Calculated properties

When TiW3 [Fm-3m, cubic] is calculated with r2SCAN, intrinsic part, bands filled at 300 K, the unconventional spin Hall conductivity (r²SCAN, spin polarisation along the spin flow) is 0 ħ/e S/cm and the r2SCAN SHC is -464 ħ/e S/cm.